DFT results

| crystal | symmetry | theory | electrons per atom (filled shells, Ni 3d) | band centre from the Fermi level (filled shells, Ni 3d) [eV] | electrons per atom (filled shells, Rh 4d) | band centre from the Fermi level (filled shells, Rh 4d) [eV] | electrons per atom (filled shells, Cu 3d) | band centre from the Fermi level (filled shells, Cu 3d) [eV] |
|---|---|---|---|---|---|---|---|---|
| NiRh2Cu | I-4m2 | r²SCAN | 8.8 | -1.82 | 8.3 | -3.01 | 9.7 | -2.77 |